Reported measurements

compound & method & unit cell volume [Å³] \\
\hline
PrP (NaCl type, Fm-3m, 8 atoms per cell) & experiment & 202.5 \\